Simulation summary

- MoCoP in Pnma: r2SCAN + spin-orbit coupling anisotropy constant K 0.091 MJ/m³, magnetocrystalline anisotropy energy 0.020 meV per magnetic atom